Calculated properties

Formula  Symmetry  Case  Method  Result
PbMgZn2Se2Te2  Cm  -  PBEsol  mean distance from the Mg site to its 3 nearest neighbours 2.618 Å
MgBeSi2P4  I-4  electrons  HSE06+SOC  highest power factor over relaxation time (300 K) 7.4 ×10¹⁰ W/(m K² s); highest power factor over relaxation time (600 K) 25 ×10¹⁰ W/(m K² s); highest power factor over relaxation time (900 K) 49 ×10¹⁰ W/(m K² s)
SrAl2Si2  P-3m1  (10-11) surface, ending in Al over Si  r2SCAN  tensile surface stress averaged over directions 0.3 N/m
Ca₂MgNpN₄  I4/mmm  -  r2SCAN  rms displacement along one axis at 298 K (Ca) 0.067 Å; rms displacement along one axis at 298 K (Mg) 0.112 Å; rms displacement along one axis at 298 K (Np) 0.054 Å; rms displacement along one axis at 298 K (N) 0.081 Å